Simulation summary

orthorhombic La2Au4AgGa3 [C222], Co_{Au} (site 2 of 3), 1 out of 12 by r2SCAN -> electronic DOS in a window of about ±0.4 eV centered on the Fermi energy 0.538 states/eV per atom, spin polarisation in the vicinity of the Fermi level 1.37 %, net spin magnetic moment per cell 1.291 μ_B, maximum local spin moment 1.639 μ_B